First-principles data

formula & symmetry & system & theory & remark & result \\
\hline
ThCl$_{4}$ (thorium(IV) chloride) & I4$_{1}$/amd, no. 141 & Li$_{i}$ center & r2SCAN+rVV10 with HSE06 band edges & further charges may be stable & emission FWHM at 300 K for hole capture in charge state 0 0.49 eV \\
Mg3TeO6 & R-3 & interstitial O & r2SCAN with HSE06 band edges & - & emission FWHM at 300 K for hole capture in charge state -2 0.66 eV \\
Te$_{2}$O$_{3}$F$_{2}$ & P-1, no. 2 & C$_{O}$ center, 2i Wyckoff site with reduced coordinates (0.01, 0.87, 0.7) & r2SCAN+rVV10 with HSE06 band edges & further charges may be stable & 300 K emission peak width (FWHM) for capture of a CBM electron by the -1 charge state 0.69 eV \\
chalcopyrite Ga$_{0.5}$Al$_{0.5}$N & - & N$_{Ga}$ center & r2SCAN with HSE06 band edges & further charges may be stable & emission FWHM at 300 K for hole capture in charge state 0 0.64 eV \\
Sc$_{2}$GeSe$_{4}$ & Fd-3m, no. 227 & Ge$_{Se}$ center & r2SCAN+rVV10 with HSE06 band edges & - & emission FWHM at 300 K for hole capture in charge state -2 0.20 eV \\
LiCaYBr6 & P-31c & Li on Ca's site & r2SCAN+rVV10 with HSE06 band edges & further charges may be stable & 300 K emission peak width (FWHM) for capture of a CBM electron by the 0 charge state 0.60 eV \\
MgAl$_{2}$S$_{4}$ (magnesium thioaluminate) & Pnma, no. 62 & V$_{Mg}$ center & r2SCAN with HSE06 band edges & further charges may be stable & 300 K emission peak width (FWHM) for capture of a CBM electron by the -1 charge state 0.45 eV \\
HoTaO$_{4}$ (holmium orthotantalate) & C2/c, no. 15 & V$_{O}$ center, crystallographic site 8f, atomic coordinates (0.24, 0.47, 0.21) & r2SCAN with HSE06 band edges & - & emission FWHM at 300 K for hole capture in charge state +1 0.71 eV \\